formula, symmetry, method, vibrational free energy at 50 K [meV atom⁻¹], vibrational free energy at 100 K [meV atom⁻¹], vibrational free energy at 200 K [meV atom⁻¹], vibrational free energy at 298 K [meV atom⁻¹], vibrational free energy at 600 K [meV atom⁻¹], vibrational free energy at 1000 K [meV atom⁻¹]
K₂CdCr₂O₈·2H₂O, P-1, r2SCAN, 118, 116, 105, 87, 2, -160
CsTi₂Cl₇, P2/c, r²SCAN+U+rVV10, 32, 27, 6, -25, -163, -405
CsTbZnSe₃, Cmcm, r²SCAN+rVV10, 21, 14, -13, -51, -213, -489
K5AuO2Te, P4/mmm, r²SCAN+rVV10, 29, 23, -1, -36, -187, -445
CsK₂Ho(PO₄)₂, P-3m1, r2SCAN, 72, 69, 56, 34, -67, -254
Sr₂Cu(PO₄)₂, C2/m, r2SCAN, 82, 80, 70, 54, -30, -194
Y₄MgV₃O₁₂, P-1, r²SCAN+U, 66, 65, 58, 43, -39, -203
DyP₅, P2₁/m, r2SCAN, 50, 48, 35, 14, -91, -288
ordered CaTe₀.₂Se₀.₈, I4/m, r²SCAN+rVV10, 27, 23, 2, -30, -171, -418
AgVAsO6, C2/c, r2SCAN, 73, 72, 64, 49, -32, -192
K₂CrH₂F₈, P2₁/c, r²SCAN+U, 85, 82, 69, 47, -56, -244
LiYW₂O₈, P2/c, r2SCAN, 71, 69, 60, 43, -43, -213